First-principles data

Al2PAs [P3m1]
functional: DFT-PBEsol
unit-cell volume: 86.83 Å³
number of formula units Z: 1
volume per atom: 21.71 Å³

ScAc3Rb4S8 [R-3m]
functional: r²SCAN+rVV10
cell volume V (hexagonal axes): 1461 Å³
number of atoms in the cell: 48

Ni3Nb [Pm-3n]
functional: PET-OMat-S (machine-learned potential)
cell volume V: 101.0 Å³
number of atoms in the cell: 8

Zn2Hg2TeSe3 [C2]
functional: r²SCAN+rVV10
unit cell volume: 428.6 Å³
number of formula units Z: 2

BiMg3N [P6_3/mmc]
functional: DFT-r2SCAN
cell volume (30 atoms): 521.4 Å³

face-centered cubic Ti
functional: RPBE
unit cell volume (4 atoms): 71.68 Å³

GaCl3 [C2/m]
functional: PBE+D3(BJ)
cell volume: 372.7 Å³
number of formula units Z: 4

NiCuRb2O4 [Fdd2]
functional: r²SCAN+U
unit cell volume (Z = 8): 1350 Å³

ZrSc4N4 [R-3m]
functional: DFT-r2SCAN
cell volume (hexagonal axes): 352.6 Å³
number of atoms in the cell: 27

La3CuSiS7 [P63]
functional: DFT-r2SCAN
unit cell volume: 543.1 Å³
number of atoms in the cell: 24

Lu2Te3 [Fddd]
functional: DFT-PBEsol
volume of the conventional unit cell: 2529 Å³
number of formula units Z: 16
volume per atom: 31.61 Å³

CdPb4SeTe4 [I4/mmm]
functional: GFN1-xTB (tight binding)
unit cell volume (Z = 2): 588.3 Å³

In3Pt4Pd2Y3 [C2/m]
functional: DFT-PBEsol
unit cell volume: 455.3 Å³
number of atoms in the cell: 24

MoW2Ge6 [C222]
functional: PET-MAD-S 1.6+D3(BJ) (machine-learned potential)
unit cell volume (18 atoms): 264.1 Å³
volume per atom: 14.67 Å³

In2Sc6N [Fm-3m]
functional: PET-OMat-S (machine-learned potential)
conventional cell volume (Z = 4): 738.3 Å³
volume per atom: 20.51 Å³

TiCaBaO4 [P2_1/m]
functional: DFT-r2SCAN
cell volume V: 235.5 Å³
number of formula units Z: 2